We ran r2SCAN on Ca2Pt12Ge7 [P-3, No. 147] and found that its cell volume (21 atoms) is 352.4 Å³.
When Ga2BN2As [Imm2, No. 44] is calculated with r2SCAN, the cell volume is 145.9 Å³ and the number of atoms in the cell is 12.
When K2MnCrN4 [C2, No. 5] is calculated with r2SCAN, the cell volume (32 atoms) is 488.3 Å³ and the volume per atom is 15.26 Å³.
When CdHg3Ge2Te8 [C2, No. 5] is calculated with HSE06, the cell volume is 989.8 Å³, the number of formula units Z is 2 and the volume per atom is 35.35 Å³.